First-principles data

According to GAM, Sc4SiTe3 (Pm-3m) has a unit cell volume (8 atoms) of 195.1 Å³.

According to r²SCAN+rVV10, Tl2PdRuCl6 (#225) has a unit cell volume (Z = 4) of 945.2 Å³ and a volume per atom of 23.63 Å³.